Computed values

* monoclinic intermetallic Ca<sub>4</sub>Mg<sub>3</sub>Ir<sub>2</sub> (C2/m): r2SCAN meta-GGA states at Fermi level with spin-orbit coupling 0.54 per eV per atom, cohesive energy with spin-orbit coupling 3.20 eV/atom
* Ag7In (Fm-3m), Pb substituting for In, 1 in 4: r2SCAN meta-GGA density of states within about 0.4 eV of the Fermi level 0.235 states/eV per atom
* rhombohedral YIn(BO<sub>3</sub>)<sub>2</sub> (R-3), at 300 K: r2SCAN meta-GGA lattice thermal conductivity within one 100 nm grain (a) 7.3 W/(m K), lattice thermal conductivity within one 100 nm grain (b) 7.3 W/(m K), lattice thermal conductivity within one 100 nm grain (c) 5.5 W/(m K)
* tetragonal rubidium sodium nickel oxide (RbNa<sub>2</sub>NiO<sub>2</sub>) (I4/mmm): r2SCAN meta-GGA nearest neighbours (Ni–O) 1.76 Å, nearest neighbours (Na–O) 2.39 Å, nearest neighbours (Rb–O) 2.97 Å
* triclinic intermetallic Ba<sub>13</sub>Au<sub>2</sub> (P-1): r2SCAN meta-GGA elastic constant (C45) 0.7 GPa, elastic constant (C46) -1.2 GPa, elastic constant (C56) 1.5 GPa
* hexagonal intermetallic Ca<sub>3</sub>CoIn<sub>3</sub>Sn<sub>2</sub> (P-62m): r2SCAN meta-GGA (remark: With all its spins parallel, the crystal lies 80 meV per spin above this order in r2SCAN, which is far less than in the model. So its spins don't follow the model, and none of these values can be relied on) mean field temperature 610 K, Curie Weiss temperature -666 K
* tetragonal strontium gallium tantalum oxide (Sr<sub>2</sub>GaTaO<sub>6</sub>) (I4/m), interstitial H: HSE06 hybrid DFT (remark: further charges may be stable) transition level above valence band (+1/-1) 4.04 eV, transition level below conduction band (+1/-1) 1.62 eV
* orthorhombic hafnium palladium nitride (Hf<sub>2</sub>PdN) (Cmcm): SevenNet-l3i5 (machine-learned potential) formation energy -1.18 eV/atom
* trigonal Ga<sub>2</sub>AlN<sub>2</sub>As (P3m1), substitutional Cd impurity at the Al site (3-fold site), 1 in 6: r2SCAN+D4 density of states within about 0.4 eV of the Fermi level 0.070 states/eV per atom
* BN (F-43m), N vacancy: r2SCAN meta-GGA (remark: v_N(-3) can rearrange into a lower defect; v_N(-3) has rearranged away from the named sites; v_N can rearrange into a lower defect; at or just beyond a band edge in HSE06) transition level above valence band (-1/-3) 5.24 eV
* Ba3Ho2OsO9 (P-3m1): r2SCAN meta-GGA (remark: 4f levels left out) computed band gap with spin-orbit coupling 0.00 eV
* Sc4Ag2HgAl (R-3m), on the lattice of Sc4Ag2ZnAl: WC density of states within about 0.2 eV of the Fermi level 0.893 states/eV per atom
* orthorhombic indium chloride (InCl<sub>2</sub>) (Pnna): r2SCAN+rVV10 nearest neighbours (In–Cl) 2.38 Å
* orthorhombic BiNiB<sub>3</sub>O<sub>7</sub> (Aem2): r2SCAN+U largest spin moment within a sphere 1.68 μB, best other order less best altermagnet -0.3 meV per magnetic atom
* orthorhombic magnesium zinc oxide (MgZn<sub>2</sub>O<sub>3</sub>) (Imm2), free holes: HSE06 + spin-orbit coupling Seebeck coefficient at 900 K (doping 1e+18 per cm³) 820 μV/K, Seebeck coefficient at 900 K (doping 1e+19 per cm³) 622 μV/K, Seebeck coefficient at 900 K (doping 1e+20 per cm³) 425 μV/K, Seebeck coefficient at 900 K (doping 1e+21 per cm³) 237 μV/K
* rhombohedral scandium aluminum silver selenide (Sc<sub>3</sub>Al<sub>2</sub>AgSe<sub>8</sub>) (R3m): DFT (PBEsol) (remark: doubtful: the gap is so narrow that the bands may be inverted) hole mass (harmonic mean over directions) 0.353 m_e
* orthorhombic intermetallic In<sub>12</sub>Ga<sub>3</sub>Sn (Pmmm): r2SCAN meta-GGA interband ε2 (3 eV) 5.0, interband ε2 (5 eV) 1.0
* monoclinic sodium thulium indium selenide (Na<sub>3</sub>Tm<sub>2</sub>InSe<sub>6</sub>) (C2/m), vacancy on the Tm sublattice, in the growth that favours it most: r2SCAN+rVV10 with HSE06 band edges (remark: further charges may be stable) formation energy with Fermi level at valence band top (charge +3) 0.44 eV, formation energy with Fermi level at valence band top (charge +2) 0.74 eV, formation energy with Fermi level at valence band top (charge +1) 1.10 eV, formation energy with Fermi level at valence band top (charge -1) 3.31 eV, formation energy with Fermi level at valence band top (charge -2) 4.08 eV, formation energy with Fermi level at valence band top (charge -3) 5.30 eV
* trigonal intermetallic Ca<sub>6</sub>RhPt (P-31c): r2SCAN meta-GGA volume 33.9 Å³/atom
* monoclinic ThICl (P2<sub>1</sub>/m): r2SCAN+rVV10 nearest neighbours (Th–Cl) 2.89 Å, nearest neighbours (Th–I) 3.21 Å
* Hf2Zr2C3 (C2/m): PBEsol + spin-orbit coupling plasma energy 3.6 eV, root mean square Fermi speed 0.46 ×10⁶ m/s, states of both spins at Fermi level 0.35 per eV per atom, electron phonon coupling lambda 0.30, transport electron phonon coupling 0.32, phonon energy below which half of the transport coupling lies 29 meV
* AlAs/ZnS0.6875Te0.3125 on GaAs(110): HSE06 + spin-orbit coupling (remark: this method failed a lab check: barrier for electrons) electron barrier from the first layer into the second -0.167 eV
* tetragonal intermetallic Ta<sub>2</sub>FeNiSn<sub>2</sub> (I-42d): r2SCAN shifted to the HSE06 gap refractive index at long wavelengths 4.47, electronic permittivity 20.0, refractive index at 589 nm 6.84, birefringence at long wavelengths 0.045, birefringence at 589 nm 0.155, onset of direct absorption at 1 per μm 1.61 eV
* HfO<sub>2</sub>-Al<sub>2</sub>O<sub>3</sub>-ZrO<sub>2</sub>-TiO<sub>2</sub> glass (19.8 mol% ZrO<sub>2</sub>, 9.9 mol% Al<sub>2</sub>O<sub>3</sub> and 5.5 mol% TiO<sub>2</sub>, balance HfO<sub>2</sub>): r2SCAN+rVV10 (remark: a learned potential made the glass) Cahill-Pohl minimum thermal conductivity at 300 K 1.0 W/(m K), Cahill-Pohl minimum thermal conductivity at high temperature 1.2 W/(m K), longitudinal speed of sound 5.30 km/s, transverse speed of sound 2.79 km/s